DFT results

monoclinic thallium iron sulfide (TlFe2S3) in P2_1/m was studied in DFT (r2SCAN), where its mean energy of the filled sulfur 3p states measured from the valence band edge equals -3.07 eV.